formula  symmetry  system  theory  result  experiment
monoclinic disilver carbonate  -  -  GGA-PBEsol  computed widest gap near the Fermi level 0.466 eV; computed gap between filled and empty levels 0.466 eV  band gap 2.5 eV (monoclinic)
In2Al2P3As  Cmm2  neutral missing As atom, 32-site supercell  B1WC  computed widest gap near the Fermi level 1.174 eV; computed gap between filled and empty levels 0.000 eV; net spin moment of the cell 0.989 μB; largest spin moment on one atom 0.083 μB  -